Ni2GeO4 (Fd-3m, No. 227), temperature: 600 by r2SCAN+U (remark: without scattering by spins) -> largest eigenvalue of κ_lat (r2SCAN+U, phonon BTE, T = 600 K) 16.27 W m-1 K-1, average lattice thermal conductivity of the isotopically pure crystal at 600 K (BTE, r2SCAN+U) 16.51 W m-1 K-1, lattice thermal conductivity along the a axis at 600 K from the Boltzmann transport equation with r2SCAN+U 16.27 W m-1 K-1, r2SCAN+U phonon thermal conductivity in the b direction at 600 K from the Boltzmann transport equation 16.27 W m-1 K-1, c-axis lattice thermal conductivity at 600 K from the Boltzmann transport equation with r2SCAN+U 16.27 W m-1 K-1